| Crystal | Symmetry | Method | Result |
|---|---|---|---|
| Cs3Fr2HBr4 | Cm | GGA-PBEsol | conventional cell volume 901.0 Å³; number of atoms in the cell 20 |
| TaPbSbO6 | F-43m | GGA-PBEsol | conventional cell volume (36 atoms) 492.0 Å³ |
| Sn3Pb3Se4S2 | P1 | r2SCAN+rVV10 | conventional cell volume (Z = 1) 336.4 Å³ |
| TaNbP2 | Cm | GGA-PBE | conventional cell volume (16 atoms) 254.9 Å³; volume per atom 15.93 Å³ |